{"formula": "A15 Mo₃Pt", "xc": "r2SCAN+rVV10", "volume of the unit cell (Z = 2) [Å³]": 123.6}
{"formula": "Y₃N₂", "sg": "R-3m", "xc": "optB86b-vdW", "unit cell volume (hexagonal axes) [Å³]": 273.2, "number of atoms in the cell": 15, "volume per atom [Å³]": 18.21}
{"formula": "VRh2Ag", "sg": "Ama2", "xc": "PET-OMat-S (machine-learned potential)", "unit-cell volume (Z = 4) [Å³]": 233.7}
{"formula": "BaLa₃Sn₂", "sg": "P4/nmm", "xc": "PBE", "conventional cell volume [Å³]": 446.4, "number of formula units Z": 2}
{"formula": "KCa₂ScO₄", "sg": "Cmmm", "xc": "r2SCAN+rVV10", "unit cell volume (Z = 2) [Å³]": 216.3}
{"formula": "β-Y₂Si₂O₇", "xc": "PBEsol", "unit cell volume [Å³]": 284.9, "number of formula units Z": 2, "volume per atom [Å³]": 12.95}
{"formula": "V₂B₅", "sg": "C2/m", "xc": "r2SCAN", "unit cell volume (28 atoms) [Å³]": 213.4}
{"formula": "Sb₂S₃", "sg": "P2₁/m", "xc": "PET-MAD-S 1.6+D3(BJ) (machine-learned potential)", "unit-cell volume (Z = 2) [Å³]": 251.8, "volume per atom [Å³]": 25.18}
{"formula": "ScBiAl₂O₆", "sg": "R3", "xc": "SG4", "unit-cell volume (hexagonal axes, Z = 3) [Å³]": 310.1}
{"formula": "SiGe₃", "sg": "P6₃mc", "xc": "PBEsol", "conventional cell volume [Å³]": 175.6, "number of formula units Z": 2}
{"formula": "InBi3Te4", "sg": "I4/mmm", "xc": "r2SCAN", "unit cell volume (Z = 2) [Å³]": 534.3, "volume per atom [Å³]": 33.39}
{"formula": "Lu₂RuAl", "sg": "Fm-3m", "xc": "r2SCAN", "conventional cell volume [Å³]": 316.8, "number of atoms in the cell": 16}